HSE06 run on CsIn3 (I-4m2) finished: theoretical Eg^dir = 0.41 eV